Calculated properties

cubic RhFeNb6 [Pm-3] by r²SCAN -> net magnetization 0.00 μB/atom
rhombohedral Ge2MnSe4 [R-3m], at p = 1 GPa by HSE06 -> net magnetization 0.54 μB/atom